## LaMnO4 [I41/amd]
hybrid DFT (HSE06) results
theoretical direct gap Eg^dir: 3.22 eV

## tetragonal CuPS4Sr (112) [I-4], top layer S, then SrCuP, from the bulk band edges
r2SCAN+rVV10 results
surface ionization potential (IP): 5.61 eV

## a-Co55B22Al18Sc5
DFT (r2SCAN) results
remark: a learned potential made the glass
density ρ: 6.58 g cm⁻³

## Pb2AlTaO6 [Fm-3m], -3% biaxial strain in the (001) plane, other dimensions held
WC results
theoretical direct band gap: 2.454 eV

## monoclinic HgMn2Sn (100) [C2/m]
r2SCAN+rVV10 results
surface energy: 0.92 J/m²

## tetragonal SiTe2 [I-42d]
HSE06 + SOC results
Seebeck coefficient α at 900 K without doping: -113 μV K⁻¹

## tetragonal AlMn2Nb [P4/mmm]
DFT (r2SCAN) results
magnetization: 0.85 T
spin polarisation at the Fermi level: 15 %

## tetragonal MnTiW2 [P4/nmm]
LAK results
theoretical band gap: 0.00 eV